Calculated properties

LiNbTe₂ (P6₃/mmc)
functional: optB88-vdW
V/N: 23 Å^3/atom

NiCuTe, slab model of the (001) surface, about 12 Å thick (on the ordered crystal's own axes), with Ag for the outermost Cu
functional: HSE
calculated energy gap: 0.0 eV

bilayer with HfNCl on top of W₀.₅Mo₀.₅Te₂
functional: r²SCAN+rVV10 with HSE06 band edges
remark: this method failed a lab check: barrier for holes
VBO (W0.5Mo0.5Te2 − HfNCl): 2.626 eV

BaHgSnTe₄ (I222)
functional: G0W0 with spin-orbit coupling
calculated energy gap: 0.7 eV

RhPt2 (I4/mmm)
functional: r²SCAN+rVV10
magnetic moment per atom: 0.7 μB per atom

AgIn4 (I4/m), (001) surface, 4.9 Å film
functional: r²SCAN+SOC
remark: doubtful
electronic DOS in a window of about ±0.2 eV centered on the Fermi energy: 0.647 states/eV per atom

CdH₂SeBr₂ (Cmc2₁)
functional: r²SCAN+rVV10
number of 4d electrons per cadmium atom in filled states: 10
normalized first moment of the occupied Cd 4d projected density of states about the VBM: -7.25 eV
number of 1s electrons per hydrogen atom in filled states: 0.6
normalized first moment of the occupied H 1s projected density of states about the VBM: -4.67 eV
number of 4p electrons per selenium atom in filled states: 4.3
normalized first moment of the occupied Se 4p projected density of states about the VBM: -3.01 eV

P21/c SrNb2O6(101) on Fdd2 PdF4(110)
functional: r²SCAN+rVV10 with HSE06 band edges
VBO (SrNb₂O₆ − PdF₄): 1.25 eV
CBO (SrNb₂O₆ − PdF₄): 2.81 eV

Ti₂ReB₂ (P4/mbm), free carriers (electrons)
functional: r²SCAN + SOC
remark: The undoped crystal's own electrons and holes change the coefficient by 10 μV/K or more up to 10²¹ per cm³ at 300 K, up to 10²¹ at 600 K and up to 10²¹ at 900 K, and the second set's often at heavier doping and lower temperature too. Those values, of which some even have their sign reversed, hang on the overlap, and on giving electrons and holes the same relaxation time. r2SCAN can close a real gap. HSE06 gives these bands no gap
absolute Seebeck coefficient S(T = 300 K) at doping level N = 1e+18 cm⁻³: 3 μV K⁻¹
absolute Seebeck coefficient S(T = 300 K) at doping level N = 1e+19 cm⁻³: 3 μV K⁻¹
absolute Seebeck coefficient S(T = 300 K) at doping level N = 1e+20 cm⁻³: 2 μV K⁻¹
absolute Seebeck coefficient S(T = 300 K) at doping level N = 1e+21 cm⁻³: 0 μV K⁻¹

(110)-oriented AsSe₂ surface (C2/m), outermost layer As, subsurface Se, from the bulk band edges
functional: r²SCAN+rVV10
surface ionization potential: 5.2 eV

sodium hexafluorochromate(III) (Na₃CrF₆) (P2₁/c)
functional: r²SCAN+U
density: 3.21 g/cc
decomposition energy ΔE_d (compound minus competing phases): -40 meV per atom

InTi₃Se₆ (P3̄m1)
functional: r²SCAN+rVV10
interband imaginary permittivity ε″ at 0.5 eV: 16
interband imaginary permittivity ε″ at 0.75 eV: 21
interband imaginary permittivity ε″ at 1 eV: 17
interband imaginary permittivity ε″ at 1.25 eV: 14
interband imaginary permittivity ε″ at 1.5 eV: 17
interband imaginary permittivity ε″ at 2 eV: 11

Na4V2O7 (C2/m)
functional: r²SCAN
calculated energy gap: 3.7 eV

bismuth octaborate (Bi₂B₈O₁₅) (P1̄)
functional: HSE
calculated direct gap E_g^dir: 6.03 eV
calculated E_g (with SOC): 5.02 eV
calculated direct gap E_g,dir with spin-orbit coupling included: 5.22 eV

VRhIr (Cmcm)
functional: r²SCAN
unscreened intraband plasma energy: 4.74 eV
minimum unscreened ħω_p over polarizations: 4.31 eV
plasmonic quality factor −ε_1/ε_2 at 633 nm: 0.02
total solar absorptance of an opaque surface: 30 %
fraction of daylight transmitted by a 10-nm-thick film: 7 %
spectral extent of optical hyperbolicity: 0.00 eV

Ag2BeSiS4 (I-4), at 300 K
functional: r²SCAN
frequency at which the normalised accumulated lattice thermal conductivity for 100 nm crystallites reaches 50%: 49 cm-1
frequency at which the normalised accumulated lattice thermal conductivity for 100 nm crystallites reaches 90%: 238 cm-1

cerium (Ce) (Cmcm)
functional: r²SCAN
lightness in the CIE L*a*b* color space: 86
CIELAB red-green coordinate a*: 0.00
b* value: 2
chroma C*: 2

RuPtCuAl (F4̄3m)
functional: GGA-PBEsol
electronic DOS in a window of about ±0.2 eV centered on the Fermi energy: 0.931 states/eV per atom
average band velocity magnitude at E_F: 3.330 10⁵ m/s
polycrystalline shear modulus in the Voigt-Reuss-Hill approximation: 93.87 GPa
E_Hill: 247.2 GPa
elastic tensor component C11: 297.2 GPa
elastic tensor component C12: 188.7 GPa

Ti₂TaTe₆ (C2/m)
functional: r²SCAN+rVV10
rigidity modulus: 22.2 GPa
E-modulus: 54.0 GPa
ν: 0.22
density: 7.01 g/cc
bulk modulus of elasticity: 28.2 GPa
elastic anisotropy index Aᵁ: 1.5

(213)-oriented NiPt surface (I4₁/amd)
functional: r²SCAN
work function φ: 5.0 eV

C₂₁H₁₅BrOS (P1̄)
functional: r²SCAN+rVV10
E_hull: 189 meV per atom
E_coh: 5.26 eV per atom
density: 1.63 g/cc

ZnC8O4F4·4H2O (P-1), holes
functional: HSE06 + SOC
remark: The holes are so heavy that they may hop rather than move in bands, which the calculation assumes
absolute Seebeck coefficient S(T = 300 K) at doping level N = 1e+18 cm⁻³: 753 μV K⁻¹
absolute Seebeck coefficient S(T = 300 K) at doping level N = 1e+19 cm⁻³: 554 μV K⁻¹
absolute Seebeck coefficient S(T = 300 K) at doping level N = 1e+20 cm⁻³: 355 μV K⁻¹
absolute Seebeck coefficient S(T = 300 K) at doping level N = 1e+21 cm⁻³: 149 μV K⁻¹

inverse perovskite Ti₃AlN
functional: r²SCAN
remark: has imaginary modes
lowest phonon frequency ω_min (imaginary shown as negative): -117 cm-1
ω_max: 640 cm-1

In₀.₉₅Al₀.₀₅O₁.₅ glass
functional: r²SCAN+rVV10
remark: a learned potential made the glass
density: 6.731 g/cc
E-modulus: 109 GPa
mean coordination of the cations: 5.55
average bond distance: 2.144 Å
formation energy: -1.85 eV per atom